Computed values

vdW-DF3-opt2 gives CuAgHfP2 in Cm, #8 (remark: doubtful: it includes the strain energy of another functional's geometry) a ΔE_mix vs. P-3m1 Cu2HfP2 and P-3m1 Ag2HfP2 of 31.95 meV atom⁻¹.